formula  space group  functional  unit cell volume (Z = 2) [Å³]  volume per atom [Å³]
Fe₈Pt  I4/mmm, no. 139  DFT (r2SCAN)  219.6  12.20